Simulation summary

KAuO2 (potassium aurate) (No. 63) | r2SCAN | theoretical density: 5.84 g/cm³ | energy above the convex hull of competing phases: 6 meV atom⁻¹ | cohesive energy per atom: 3.39 eV atom⁻¹ [observed: KAuO2 (Pmmm): density 7.06 g/cm³ (X-ray powder diffraction)]
MgGa2S4 (magnesium thiogallate) (No. 82) | r²SCAN+rVV10 | theoretical density: 3.17 g/cm³ | energy above the convex hull of competing phases: 13 meV atom⁻¹ | cohesive energy per atom: 3.95 eV atom⁻¹
marcasite-type RuP2 (Pnnm) | r²SCAN+rVV10 | theoretical density: 6.23 g/cm³ | energy above the convex hull of competing phases: -78 meV atom⁻¹ | cohesive energy per atom: 5.30 eV atom⁻¹ [observed: density 6.261 g/cm³ (x-ray)]
CsMnBr3 (P63/mmc) | r²SCAN+U | theoretical density: 4.21 g/cm³ | energy above the convex hull of competing phases: -32 meV atom⁻¹ [observed: density 4.3 g/cm³ (CsNiCl3 type, 298 K, pycnometry)]